Calculated properties

With r2SCAN, we obtain for La3NiGaS7 [P63] (at 300 K) a cubic anharmonic force as a percentage of the harmonic force at classical thermal displacements of 18, a percentage share of four-phonon interactions in the scattering of heat-conducting phonons of 5 and a percent of lattice heat conduction due to interband phonon tunneling of 12.

With r2SCAN+rVV10, we obtain for Cu1 Te3 Th1 Tl1 [Cmcm] an energy above hull (E_hull) of 0.0 meV/atom, an energy of cohesion of 4.26 eV per atom, a calculated density of 7.69 g/cm³ and a formation energy with SOC of -0.837 eV per atom.

With PET-OMat-S (machine-learned potential), we obtain for Ir2 Pt1 Zr1 [P4/mmm] a modulus of rigidity (Hill average) of 151.6 GPa, a VRH Young's modulus of 377.4 GPa, an elastic constant C11 of 405.0 GPa, an elastic constant C12 of 169.2 GPa, an elastic constant C13 of 171.6 GPa and an elastic constant C33 of 383.9 GPa.

Calculations on LiLa2RuO6 [C2/m] with PBEsol (remark: doubtful: the gap is so narrow that the bands may be crossed or inverted) yield a theoretical E_gap of 0.13 eV.

With r2SCAN, we obtain for Co1 Ir6 Pt1 [C2/m] an Ir–Ir nearest-neighbor distance of 2.64 Å, a shortest Co–Ir bond length of 2.65 Å and a shortest Ir–Pt bond length of 2.71 Å.

With r2SCAN+rVV10, we obtain for Bi1 P1 Sr3 [P21/c] a hole effective mass along b of 0.77 m_0, a mh at 5° to [001] of 2.4 m_0 and a hole effective mass at 5° from the normal to the bc plane of 6.9 m_0.

With HSE06 + SOC, we obtain for holes in Ba1 Li1 Sb1 [P63/mmc] a S (300 K, doping 1e+18 cm⁻³) of 388 uV/K, a S (300 K, doping 1e+19 cm⁻³) of 204 uV/K and a S (300 K, doping 1e+20 cm⁻³) of 68 uV/K.

Calculations on NaZn4As3 [R-3m] with HSE06 + SOC yield an intrinsic carrier conc. (T = 600 K) of 8e+16 cm⁻³ and an intrinsic carrier conc. (T = 900 K) of 1.4e+18 cm⁻³.

With HSE06, we obtain for the Zr 3d5/2 core level of cubic ZrOS a core-level-to-VBM binding energy difference of 179.03 eV.

Calculations on Po2 Rb3 S2 Ta1 [Fmm2] with r2SCAN+rVV10 yield a Bader volume averaged over Rb sites of 30.8 Å^3, a Bader volume averaged over Ta sites of 17.6 Å^3, a Bader volume averaged over Po sites of 59.0 Å^3 and a Bader volume averaged over S sites of 41.5 Å^3.

With HSE06+D3(BJ), we obtain for ordered Sn0.75Ge0.25S0.5Se1.5 [P3m1] (uniaxial strain ∥ [1-100]: -2.4%) a theoretical lowest direct bandgap of 1.081 eV.

With r2SCAN+rVV10, we obtain for Mg2GaSbN4 [Pmn21] a magnetic moment of 0.00 μB/atom.

Calculations on Bi2 Mn1 O6 Ti1 [Pm] with r2SCAN+U yield a Néel temperature TN of 8.0 K, a magnetic ordering temperature in the mean-field approximation of 12 K, a Weiss constant θ of -9.1 K, a magnon energy bandwidth of 1.4 meV, a maximum spin-wave velocity of 0.70 km s⁻¹ and a smallest spin wave velocity of 0.34 km s⁻¹.

Calculations on zinc-blende CdS with r2SCAN (remark: no self-trapped carrier was found) yield a self-trapping energy EST of a hole of 0.00 eV.

Calculations on Ca3 O6 W1 [R-3] with r2SCAN yield an average electron effective mass of 2.20 m_0.

Calculations on C1 Li2 N2 [I4/mmm] (biaxial ε∥ = +0.5%, (001) plane) with PBEsol yield a static relative permittivity of 5.2.